Calculated properties

compound & space group & method & result \\
\hline
K2Te4O9 & P21/c & r2SCAN & hole effective mass along the b axis 2.0 m_0; hole effective mass at 2 degrees from the crystallographic c direction 2.9 m_0; mh* (2° from a*) 34 m_0 \\
C3H10N2O5 & Pna2_1 & r²SCAN+rVV10 & hole effective mass along [001] 9.4 m_0; effective mass of holes in the a direction 18 m_0 \\
PbSe2 & Pnnm & r²SCAN+rVV10 & hole effective mass along the b axis 0.19 m_0; effective mass of holes in the a direction 1.3 m_0; hole effective mass along [001] 1.8 m_0 \\
Bi3LiS5 & C2/m & r2SCAN & hole effective mass mh* at 12° from the (001) normal 0.55 m_0; hole effective mass along the b axis 0.92 m_0; hole effective mass at 12° from the a axis 1.4 m_0 \\